Simulation summary

We ran r²SCAN on Y4CoCu3 (Pm) and found that its net magnetic moment is 0.00 μB/atom.
We ran r²SCAN on Zr2Pd9Ge (P4/mmm) and found that its interband ε2 (3 eV) is 17 and its interband ε2 (5 eV) is 8.7.
When Sr2CuAu2 (C2/m) is calculated with r²SCAN, the permittivity at 633 nm (ε1) is -6.1 and the permittivity at 633 nm (ε2) is 11.
We ran r²SCAN on Sr3CoNbN4 (P-1) and found that its density is 4.74 g/cm³, its energy above competing phases is 47 meV/atom and its cohesive energy is 4.98 eV/atom.
When WTiMgBa3O9 (P63mc, hexagonal) is calculated with r²SCAN, the strongest Raman line is 825 cm-1, the strongest Raman line percent of area is 31, the strongest Raman line efficiency is 240 ×10⁻⁹ per cm per sr, the total Raman efficiency is 770 ×10⁻⁹ per cm per sr and the mean electronic permittivity is 4.14.
When C30H30HgN4 (P-1, triclinic) is calculated with r2SCAN+rVV10, the formation energy is 0.02 eV/atom.
We ran r2SCAN+rVV10 on Co2FeGa(111) covered by V2AlC(0001) and found that its work of separation is 4.59 J/m², its shortest distance across is 2.34 Å and its contact potential is -0.02 eV.
We ran r²SCAN on LiTa3O8 (C2/c) and found that its field gradient Vzz (Li) is -0.027 ×10²¹ V/m², its field gradient's asymmetry (Li) is 0.89, its quadrupole coupling size (Li) is 0.026 MHz and its highest NQR line (Li) is 0.015 MHz.